Within r2SCAN, Ta5GaP2 (I4/mcm) is found to have a Fermi-level DOS projected onto Ta 5d orbitals (per eV per Ta atom) of 0.57, a Fermi-level DOS projected onto Ga 4s orbitals (per eV per Ga atom) of 0.006, a Fermi-level DOS projected onto Ga 4p orbitals (per eV per Ga atom) of 0.079 and a Fermi-level DOS projected onto P 3p orbitals (per eV per P atom) of 0.11.

Within r2SCAN, NiHoSi2 (001) (Cmcm) (NiHoSi2 termination above NiHoSi2) is found to have a surface formation energy of 1.5 J m⁻².

Within r2SCAN, VAs (vanadium arsenide) (I4_1md) is found to have a N(E_F) of 0.19 per eV per atom.

Within PBEsol, TiMnPb (P63/mmc) (remark: doubtful) is found to have a frequency of the lowest Γ-point optical mode (negative values denote imaginary frequencies) of 43.67 1/cm.

Within PET-OMat-S (machine-learned potential), ordered KTaSe1.5S0.5 (P3m1) is found to have a frequency of the lowest Γ-point optical mode (negative values denote imaginary frequencies) of 34.71 1/cm.

Within r2SCAN, from the optical spectrum, Hg3Li (P6_3/mmc) is found to have a plasma frequency of the Drude term of 6.58 eV.

Ba vacancy in BaNdGaO4 (P212121) was studied in r2SCAN with HSE06 band edges (remark: further charges may be stable; 4f levels left out), where its (2+/0) CTL above the VBM equals 0.34 eV, its (2+/0) CTL below the CBM equals 5.14 eV, its acceptor ionization energy (0/1-) equals 1.15 eV, its (0/1-) CTL below the CBM equals 4.33 eV, its (1-/2-) CTL above the VBM equals 1.20 eV and its (1-/2-) CTL below the CBM equals 4.27 eV.

Holes in PtS4F (P-1) was studied in r2SCAN + spin-orbit coupling, where its peak τ-scaled power factor σS²/τ at 300 K equals 9.1 ×10¹⁰ W/(m K² s), its peak τ-scaled power factor σS²/τ at 600 K equals 18 ×10¹⁰ W/(m K² s) and its peak τ-scaled power factor σS²/τ at 900 K equals 24 ×10¹⁰ W/(m K² s).

VCdTl2F6 (Fm-3m) was studied in r2SCAN+U, where its closest V–F contact distance equals 2.08 Å, its closest Cd–F contact distance equals 2.21 Å and its closest Tl–F contact distance equals 3.04 Å.

Within r2SCAN, SnBa3Ge2O8 (P-3m1) is found to have a number of electrons in occupied 4s states per Ge atom of 0.5, a normalized first moment of the occupied Ge 4s projected density of states about the VBM of -7.90 eV, a number of electrons in occupied 4p states per Ge atom of 1.0, a normalized first moment of the occupied Ge 4p projected density of states about the VBM of -4.87 eV, a number of electrons in occupied 2p states per O atom of 5.1 and a normalized first moment of the occupied O 2p projected density of states about the VBM of -3.34 eV.

ordered Mg2Ge0.5Si0.5 (R-3m) (absolute temperature 600 K) was studied in r2SCAN, where its frequency at 50% cumulative lattice thermal conductivity equals 84 1/cm and its frequency at 90% cumulative lattice thermal conductivity equals 222 1/cm.

Within r2SCAN + spin-orbit coupling, IrFe2Mn (I4/mmm) is found to have a manganese orbital moment m_orb for S ∥ c of 0.055 μ_B, an iridium orbital moment m_orb for S ∥ c of 0.080 μ_B and a Mn orbital moment for magnetization along the a axis of 0.023 μ_B.